DFT results

At the r²SCAN + spin-orbit coupling level, holes in ZnAu2O4 [I41/a] shows a S (300 K, doping 1e+18 cm⁻³) of 707 μV K⁻¹, a S (300 K, doping 1e+19 cm⁻³) of 508 μV K⁻¹, a S (300 K, doping 1e+20 cm⁻³) of 311 μV K⁻¹ and a S (300 K, doping 1e+21 cm⁻³) of 121 μV K⁻¹.
At the r²SCAN + spin-orbit coupling level, holes in the valence band of monoclinic SrSnGeO₅ [C2/c] shows a S (300 K, doping 1e+18 cm⁻³) of 727 μV K⁻¹, a S (300 K, doping 1e+19 cm⁻³) of 528 μV K⁻¹, a S (300 K, doping 1e+20 cm⁻³) of 330 μV K⁻¹ and a S (300 K, doping 1e+21 cm⁻³) of 134 μV K⁻¹.
At the HSE06 + spin-orbit coupling level, holes in the valence band of tetragonal BaAlGeF [P4/nmm] shows a S (300 K, doping 1e+18 cm⁻³) of 16 μV K⁻¹, a S (300 K, doping 1e+19 cm⁻³) of 17 μV K⁻¹ and a S (300 K, doping 1e+20 cm⁻³) of 29 μV K⁻¹.
At the HSE06 + spin-orbit coupling level, holes in the valence band of cubic lanthanum germanide La₄Ge₃ [I-43d] shows a S (300 K, doping 1e+18 cm⁻³) of -22 μV K⁻¹, a S (300 K, doping 1e+19 cm⁻³) of 6 μV K⁻¹, a S (300 K, doping 1e+20 cm⁻³) of 51 μV K⁻¹ and a S (300 K, doping 1e+21 cm⁻³) of 22 μV K⁻¹.
At the r²SCAN + spin-orbit coupling level, holes in the valence band of orthorhombic cadmium beryllium oxide Cd₃BeO₄ [Pmn2₁] (remark: The undoped crystal's own electrons and holes change the coefficient by 10 μV/K or more up to 10¹⁹ per cm³ at 900 K, and the second set's often at heavier doping and lower temperature too. Those values, of which some even have their sign reversed, hang on the gap, and on giving electrons and holes the same relaxation time. r2SCAN usually makes a gap too narrow. HSE06 gives these bands a gap of 1.84 eV) shows a S (300 K, doping 1e+18 cm⁻³) of 567 μV K⁻¹, a S (300 K, doping 1e+19 cm⁻³) of 372 μV K⁻¹, a S (300 K, doping 1e+20 cm⁻³) of 202 μV K⁻¹ and a S (300 K, doping 1e+21 cm⁻³) of 115 μV K⁻¹.
At the r²SCAN + spin-orbit coupling level, holes in the valence band of monoclinic NaYMgWO₆ [P2₁] (remark: The holes are so heavy that they may hop rather than move in bands, which the calculation assumes) shows a S (300 K, doping 1e+18 cm⁻³) of 770 μV K⁻¹, a S (300 K, doping 1e+19 cm⁻³) of 571 μV K⁻¹, a S (300 K, doping 1e+20 cm⁻³) of 374 μV K⁻¹ and a S (300 K, doping 1e+21 cm⁻³) of 184 μV K⁻¹.
According to HSE06 + spin-orbit coupling, conduction electrons in orthorhombic ZnSeO₄ [Cmcm] has a S (300 K, doping 1e+18 cm⁻³) of -373 μV K⁻¹, a S (300 K, doping 1e+19 cm⁻³) of -185 μV K⁻¹ and a S (300 K, doping 1e+20 cm⁻³) of -55 μV K⁻¹.
According to r²SCAN + spin-orbit coupling, holes in the valence band of wurtzite-stannite Cu₂HgGeS₄ (remark: The undoped crystal's own electrons and holes change the coefficient by 10 μV/K or more up to 10¹⁹ per cm³ at 600 K and up to 10²⁰ at 900 K, and the second set's often at heavier doping and lower temperature too. Those values, of which some even have their sign reversed, hang on the gap, and on giving electrons and holes the same relaxation time. r2SCAN usually makes a gap too narrow. HSE06 gives these bands a gap of 1.18 eV) has a S (300 K, doping 1e+18 cm⁻³) of 533 μV K⁻¹, a S (300 K, doping 1e+19 cm⁻³) of 341 μV K⁻¹, a S (300 K, doping 1e+20 cm⁻³) of 180 μV K⁻¹ and a S (300 K, doping 1e+21 cm⁻³) of 74 μV K⁻¹.